Simulation summary

Crystal	Space group	Functional	Distance to the convex hull [meV per atom]	ρ [g cm⁻³]
calcium gallium molybdenum oxide (Ca2GaMoO6)	P21/c	r²SCAN+U	26	5.01